DFT results

Crystal & Symmetry & Functional & Result \\
\hline
As$_4$Ca$_3$Ga$_2$ & C2/c, monoclinic & r²SCAN & conventional cell volume (36 atoms) 873.8 Å³ \\
Ir3Si2 & C2/m & r²SCAN & conventional cell volume 141.1 Å³; number of atoms in the cell 10 \\
Cd$_6$S$_4$SeTe & Cm, monoclinic & PBEsol & conventional cell volume (24 atoms) 515.3 Å³ \\
AlGa$_5$P$_4$Sb$_2$ & Pmm2, orthorhombic & MACE-MPA-0 (machine-learned potential) & conventional cell volume (12 atoms) 281.2 Å³; volume per atom 23.43 Å³ \\
C10H4N2S2 & P-1 & r²SCAN+rVV10 & conventional cell volume (18 atoms) 219.6 Å³ \\
Nb2Zn & I4/mcm & PET-OMat-S (machine-learned potential) & conventional cell volume (12 atoms) 205.6 Å³ \\
Ga5P4As & Cm & PET-OMAD-S (machine-learned potential) & conventional cell volume 411.7 Å³; number of formula units Z 2 \\
CdNZr$_2$ & Cmcm, orthorhombic & PBEsol & conventional cell volume (16 atoms) 264.5 Å³; volume per atom 16.53 Å³ \\
Hg$_4$MgSe$_4$Te & I$\bar{4}$m2, tetragonal & PBEsol & conventional cell volume (20 atoms) 587.1 Å³ \\
LiNaNbO$_6$Ta & C2, monoclinic & optB88-vdW & conventional cell volume (20 atoms) 261.9 Å³ \\
WC-type NV & - & PBEsol & conventional cell volume (Z = 1) 16.71 Å³ \\
As$_7$P$_5$Ru$_3$ & P1, triclinic & r²SCAN & conventional cell volume (Z = 1) 264.2 Å³ \\
Mg2HgZnSe4 & I-42m & HSE06 & conventional cell volume 419.0 Å³; number of formula units Z 2 \\
Ge$_3$Nb$_{10}$Sn$_3$ & Fmm2, orthorhombic & r²SCAN & conventional cell volume (64 atoms) 1148 Å³ \\
ClLi$_6$O$_5$P & F$\bar{4}$3m, cubic & SOGGA & conventional cell volume 551.7 Å³; number of formula units Z 4 \\
Ag$_2$HgSeSiTe$_3$ & Cm, monoclinic & MACE-MPA-0 (machine-learned potential) & conventional cell volume (16 atoms) 500.3 Å³ \\